{"formula": "La4O4Se2S", "sg": "Amm2", "xc": "r²SCAN", "B_0 [GPa]": 83}
{"formula": "Ba3Fe2TiO9", "sg": "P-3m1", "xc": "r2SCAN+U", "B_0 [GPa]": 138}